Simulation summary

At the HSE06 level, MoWO6 (P-1) (remark: doubtful) shows a hole mass (harmonic mean over directions) of 1.866 m_e. According to HSE06, Ba4 N2 S2 Sr1 (No. 12) (remark: doubtful) has a hole mass (harmonic mean over directions) of 1.535 m_e. At the r²SCAN level, Na2 Se4 Si1 Zn1 (No. 121) shows a hole mass (harmonic mean over directions) of 0.934 m_e. According to r2SCAN+rVV10, Si2H2Cl4 (P21/c) (remark: doubtful) has a hole mass (harmonic mean over directions) of 5.935 m_e. According to rVV10, Ag1 As1 C1 O1 (No. 11) has a hole mass (harmonic mean over directions) of 0.450 m_e, a shear modulus (Hill average) of 6.29 GPa, a Young's modulus (Hill average) of 16.41 GPa and a Poisson's ratio (Hill average) of 0.304. At the r²SCAN level, F6 Mg1 Pd1 (No. 225) (remark: doubtful) shows a hole mass (harmonic mean over directions) of 3.182 m_e. At the SCAN level, O6 Pb1 Sn2 Zr1 (No. 99) (under 5 GPa pressure) shows a hole mass (harmonic mean over directions) of 0.730 m_e. At the GLLB-SC level, Na3Ba3Sb2Bi (P-62m) (+3.6% shear strain between [11-20] and [0001]) shows a hole mass (harmonic mean over directions) of 0.306 m_e.